Simulation summary

Crystal, Space group, Functional, ρ [g/cm3], Decomposition energy ΔE_d (compound minus competing phases) [meV per atom], Cohesive energy E_c [eV atom⁻¹], Total density of states (TDOS) at E_F [per eV per atom], experimental value
CuZr, #221, r2SCAN, 7.40, 44, 4.90, 0.51, CuZr (amorphous): density = 7.404 g/cm³